Calculated properties

According to r²SCAN+rVV10, CsGeAt3 [R3m] has an electron mass (in the ab plane) of 0.32 m_e and an electron mass (along c) of 0.14 m_e.